CdCu2Se4Si (I-42m)
functional: PBEsol
unit cell volume: 350.6 Å³
number of formula units Z: 2

Ag2CdLi (Fm-3m)
functional: r2SCAN
volume of the conventional unit cell (Z = 4): 279.0 Å³

Co2In3Ni (P4/mmm)
functional: rVV10
volume of the conventional unit cell: 94.66 Å³
number of formula units Z: 1

AlK2O6Ta (I4/mmm)
functional: PBEsol+SOC
conventional cell volume: 237.2 Å³
number of formula units Z: 2

B5Ta4V (Cmcm)
functional: PBE
conventional cell volume: 438.0 Å³
number of formula units Z: 4

HgO4Te (C2/c)
functional: HSE06
conventional cell volume (24 atoms): 420.7 Å³

ordered Sr0.5Ca0.5Ti2O5 (P1)
functional: HSE06
volume of the unit cell (16 atoms): 209.1 Å³
volume per atom: 13.07 Å³

cadmium germanium nitride (CdGeN2) (P4_12_12)
functional: r2SCAN
cell volume V (16 atoms): 215.5 Å³

Ca2As (I4/mmm)
functional: r2SCAN+rVV10
unit cell volume: 323.0 Å³
number of atoms in the cell: 12
volume per atom: 26.92 Å³

cesium strontium bromide (CsSrBr3) (Pnma)
functional: r2SCAN
conventional cell volume (Z = 4): 822.4 Å³

NbW3Al4 (Pm)
functional: PBEsol
volume of the unit cell (8 atoms): 123.8 Å³

CO8Si3 (C2)
functional: SevenNet-0 (machine-learned potential)
cell volume (Z = 2): 349.1 Å³
volume per atom: 14.55 Å³

AuInSnTe4 (I-4)
functional: MACE-MPA-0 (machine-learned potential)
volume of the conventional unit cell: 495.2 Å³
number of formula units Z: 2

antiperovskite InNTi3
functional: PBEsol+U
unit cell volume (5 atoms): 72.88 Å³

Al5AsP4 (R3m)
functional: PBE
unit cell volume (hexagonal axes): 641.1 Å³
number of formula units Z: 3

AuMgPtSc (F-43m)
functional: r2SCAN
unit cell volume (16 atoms): 280.0 Å³
volume per atom: 17.50 Å³

ordered NiGa0.5Al0.5 (Fm-3m)
functional: r2SCAN
unit cell volume: 188.8 Å³
number of atoms in the cell: 16
volume per atom: 11.80 Å³

CaAl2O4 (P21/m)
functional: rigid-ion Morse (force field)
unit cell volume: 143.5 Å³
number of formula units Z: 2
volume per atom: 10.25 Å³

Tl2InGaSe4 (I-42m)
functional: revTPSS
conventional cell volume: 429.5 Å³
number of formula units Z: 2
volume per atom: 26.84 Å³

gold (Au) (Fm-3m)
functional: PBEsol
unit cell volume (4 atoms): 67.94 Å³

CsHIRb3Te (Imm2)
functional: PET-MAD-S 1.6 (machine-learned potential)
cell volume V: 595.9 Å³
number of formula units Z: 2
volume per atom: 42.56 Å³

Ge5Pb2Sn (R3m)
functional: HSE06
cell volume V (hexagonal axes): 704.2 Å³
number of formula units Z: 3

beryllium selenide (BeSe) (P4/nmm)
functional: r2SCAN+D3(BJ)
cell volume V (4 atoms): 73.80 Å³

YZn3P3 (Cmcm)
functional: r2SCAN
cell volume V: 540.1 Å³
number of formula units Z: 4